r2SCAN meta-GGA gives InMnVBr6 (P312, #149) a volume of 28.9 Å³/atom.
DFT (PBEsol) predicts that BeCd3S4 (I-42m, #121) (uniaxial strain ∥ [110]: +2%) has a volume of 21.6 Å³/atom.